First-principles data

With r2SCAN, we obtain for HfCo6P4 [P-6m2] a net spin moment with SOC of 3.91 μB per formula unit.

With r2SCAN+rVV10, we obtain for the (11-20) face of GaCdSbSe [R3m, rhombohedral] (GaCdSbSe-terminated, with GaCdSbSe beneath) a perpendicular relaxation of the outermost antimony atoms away from the slab's central plane of 0.33 Å, a perpendicular relaxation of the outermost cadmium atoms away from the slab's central plane of -0.52 Å, a perpendicular relaxation of the outermost gallium atoms away from the slab's central plane of -0.51 Å and a perpendicular relaxation of the outermost selenium atoms away from the slab's central plane of 0.12 Å.